## Mg2TaN3 [Cmc21]
DFT-r2SCAN results
Frohlich constant for electrons: 1.28
polaron binding energy E<sub>pol</sub> (electron): 115 meV
electron polaron effective mass: 1.3 m_e
Fröhlich α (holes): 1.93
hole-polaron binding energy E<sub>b</sub>: 175 meV
hole polaron effective mass: 3.2 m_e

## KBiS<sub>2</sub> (10-14)/orthorhombic BaTiO<sub>3</sub> (010) heterointerface
r2SCAN+rVV10 with HSE06 band edges results
barrier height for holes going from KBiS<sub>2</sub> to BaTiO<sub>3</sub>: 1.87 eV
barrier height for electrons going from BaTiO<sub>3</sub> to KBiS<sub>2</sub>: 0.0506 eV

## ZrTi<sub>2</sub>Cu<sub>2</sub>Zn<sub>2</sub> [C2/m, monoclinic]
DFT-r2SCAN results
Bader volume averaged over Zr sites: 16.4 Å³
Bader volume averaged over Ti sites: 12.0 Å³
Bader volume averaged over Cu sites: 15.7 Å³
Bader volume averaged over Zn sites: 17.9 Å³

## LaO<sub>0.91</sub>N<sub>0.39</sub>/GaSb heterojunction
r2SCAN with hybrid band edges results
remark: a learned potential made the glass; this method failed its lab check
electron tunneling barrier: 1.049 eV
hole tunneling barrier: 1.235 eV

## SrSi<sub>2</sub>B<sub>2</sub>O<sub>8</sub> [Pnma, orthorhombic]
DFT-r2SCAN results
frequency of the most intense IR-active phonon: 930 cm^-1
integrated intensity of the strongest infrared absorption band: 2321 km/mol
total integrated IR intensity: 11299 km/mol
maximum polar-mode LO frequency ω<sub>LO</sub>: 1217 cm^-1

## Cd<sub>6</sub>GeO<sub>8</sub> [Fm-3m, cubic]
Boltzmann equation in r2SCAN results
Wigner coherence term as a fraction of the total lattice thermal conductivity at 300 K (r2SCAN, Boltzmann transport): 7.94 %
ratio of maximum to minimum directional lattice thermal conductivity at 300 K from the Boltzmann transport equation with the r2SCAN functional: 1.00
lowest directional κ<sub>L</sub> at 300 K (r2SCAN): 4.98 W/m·K
average frequency-normalised phonon linewidth at 300 K (Boltzmann transport, r2SCAN): 3.72 %
r2SCAN BTE lattice thermal conductivity at 300 K, averaged over x, y and z: 4.98 W/m·K

## PrCd (100)/Ir<sub>3</sub>Ge<sub>7</sub> (100)
r2SCAN+rVV10 results
interface separation energy: 2.92 J/m²
smallest cross-interface atomic separation: 2.80 Å
work function of PrCd minus that of Ir<sub>3</sub>Ge<sub>7</sub>: -1.87 eV

## La<sub>3</sub>P<sub>2</sub>S [P-3m1, trigonal]
r2SCAN+rVV10 results
ratio of absorption cross-section to particle volume for a small sphere suspended in water at wavelengths of 400 to 700 nm: 9.1 μm²/μm³
ratio of absorption cross-section to particle volume for a small sphere suspended in water at wavelengths of 700 to 1350 nm: 17 μm²/μm³